We ran rVV10 on ZrRuI6 (space group P31m) and found that its ΔHf is -0.97 eV per atom.